Computed values

Within B3LYP, Tb3Fe5O12 garnet (remark: 4f moments left out) is found to have a total magnetic moment of 5.0 μB per formula unit.